Computed values

At the HSE06 level, AsBi3S3 (R3m) shows a computed E_gap of 1.7 eV.
At the r2SCAN level, EuO6PdSb (P-31c) shows a m(Eu) of 6.00 μB and a m(O) of -0.03 μB.
According to r2SCAN+rVV10, P63/mmc Nd(0001) on R-3 BaSnF6(11-20) (remark: this method failed a lab check: work of separation) has a work per unit area to separate the interface into two free surfaces of 3.44 J/m^2.
According to r2SCAN, D019 MoCo3 (P63/mmc) (+1% biaxial strain in the (0001) plane) has a net spin moment of 0.4 μB/atom.
According to r2SCAN+SOC, silver palladium chromium sulfide (Ag2PdCr2S6) (C2/m) has a Cr orbital moment for magnetization along the b axis of -0.022 μB.
At the r2SCAN level, LaNi2Ir3 (Amm2) shows a net spin moment of 0.0 μB/atom.
According to EAM (force field), the Ta-Co-Cu compound Ta3Co2Cu3 (P-62m) has a B_0 of 163 GPa.
According to PET-OMAD-S (machine-learned potential), titanium vanadium germanide (TiVGe4) (F222) has a formation enthalpy of -0.4 eV per atom.
According to r2SCAN+SOC, potassium magnesium zirconium selenide (K2MgZr2Se6) (C2/m) has a valence-band spin splitting of 0.00 meV, a valence-band spin-splitting strength α_v of 0.00 eV Å, a SOC-induced conduction-band spin splitting of 0.00 meV and a spin-splitting strength α in the conduction band of 0.00 eV Å.
According to r2SCAN+rVV10, PSbY2 (R-3m) has a R at λ = 450 nm of 34 %, a R at λ = 550 nm of 33 %, a R at λ = 633 nm of 35 % and a R at λ = 650 nm of 36 %.
According to r2SCAN, a (100)-oriented surface of layered perovskite LaNaO4Ti (film thickness 7.5 Å) has a computed E_gap of 3.4 eV.
According to r2SCAN+rVV10, tetradymite (Bi2STe2) has a m_e* in the ab plane of 0.10 m0 and an electron effective mass along the c axis of 0.26 m0.
According to r2SCAN, the La-Zn-Al compound La2Zn2Al (C2/m) has a D(E_F) of 0.59 per eV per atom.
According to r2SCAN+rVV10, La4P2SeTe (P2/m) has a minimum lanthanum–phosphorus bond distance d_min of 2.95 angstrom, a minimum lanthanum–selenium bond distance d_min of 3.16 angstrom and a minimum lanthanum–tellurium bond distance d_min of 3.21 angstrom.
According to r2SCAN, indium aluminum arsenide (InAl3As4) (P-43m) has a F_vib(50 K) of 39 meV/atom, a F_vib(100 K) of 36 meV/atom, a F_vib(200 K) of 20 meV/atom, a F_vib(298 K) of -6 meV/atom, a F_vib(600 K) of -126 meV/atom and a F_vib(1000 K) of -344 meV/atom.
At the r2SCAN level, yttrium cobalt germanide (Y2CoGe2) (C2/m) shows a second-order elastic constant C44 of 64.9 GPa, a second-order elastic constant C55 of 57.5 GPa, a second-order elastic constant C66 of 72.6 GPa, a second-order elastic constant C15 of 2.6 GPa, a second-order elastic constant C25 of 0.6 GPa and a second-order elastic constant C35 of 4.8 GPa.